When an Ag (001)/SnO2 (100) stack is calculated with r²SCAN+rVV10 with HSE06 band edges, the n-type Schottky barrier height is -0.71 eV. Measurements on Ag on SnO2 find a Schottky barrier for electrons of 0.65 eV (298 K, photoresponse).

We ran r²SCAN+rVV10 with HSE06 band edges on a C2/m Pt3Si (110)/I-42d CuBS2 (101) stack (remark: this method failed a lab check: a barrier's change between two metals on one substrate) and found that its n-type Schottky barrier height is 1.84 eV and its p-type Schottky barrier height is 0.894 eV.

When a P4_2/mnm TaO2 (110)/P2_1/c La2SiO5 (010) stack is calculated with r²SCAN+rVV10 with HSE06 band edges (remark: this method failed a lab check: a barrier's change between two metals on one substrate), the n-type Schottky barrier height is 1.71 eV and the p-type Schottky barrier height is 4.53 eV.

We ran r²SCAN+rVV10 with HSE06 band edges on a P6_3/mmc Sr (0001)/I-42m Cu2CdSiTe4 (110) stack (remark: this method failed a lab check: a barrier's change between two metals on one substrate) and found that its n-type Schottky barrier height is 0.49 eV and its p-type Schottky barrier height is 0.65 eV.

We ran r²SCAN+rVV10 with HSE06 band edges on Ta(110) on ZrO2-ended BaZrO3(001) (cubic perovskite structure) and found that its n-type Schottky barrier height is 0.83 eV.

We ran r²SCAN with HSE06 band edges on NiZn/ZnTe (110) (remark: this method failed its lab check) and found that its n-type Schottky barrier height is 1.16 eV and its p-type Schottky barrier height is 0.80 eV.

We ran r²SCAN with HSE06 band edges on TiAl2/GaN (0001) (remark: this method failed its lab check) and found that its n-type Schottky barrier height is 0.46 eV and its p-type Schottky barrier height is 2.69 eV.

We ran r²SCAN+rVV10 with HSE06 band edges on a Pm-3m NdZn (100)/P-4m2 Si3Ge (110) [diamond structure (100)] stack (remark: this method failed a lab check: a barrier's change between two metals on one substrate; 4f levels left out) and found that its n-type Schottky barrier height is 0.26 eV and its p-type Schottky barrier height is 0.57 eV.

We ran r²SCAN+rVV10 with HSE06 band edges on P63/mmc Sm(0001) on C2/c ZnSiO3(110) (remark: this method failed a lab check: a barrier's change between two metals on one substrate; 4f levels left out) and found that its n-type Schottky barrier height is 1.21 eV and its p-type Schottky barrier height is 4.34 eV.

When Ni(001) on K-ended KMgF3(001) (cubic perovskite structure) is calculated with r²SCAN+rVV10 with HSE06 band edges, the n-type Schottky barrier height is 5.53 eV.

We ran r²SCAN with HSE06 band edges on PdCoO2/InP (001) (remark: this method failed a lab check: a barrier's change between two contacts on one III–V crystal; this method failed a lab check: a barrier's change between two nitrides or other such compounds on Si or Ge) and found that its n-type Schottky barrier height is -0.08 eV and its p-type Schottky barrier height is 1.42 eV.

When NiSi/InGaP2 (110) is calculated with r²SCAN with HSE06 band edges (remark: this method failed a lab check: a barrier's change between two contacts on one III–V crystal; this method failed a lab check: a barrier's change between two nitrides or other such compounds on Si or Ge), the n-type Schottky barrier height is 0.748 eV and the p-type Schottky barrier height is 0.985 eV.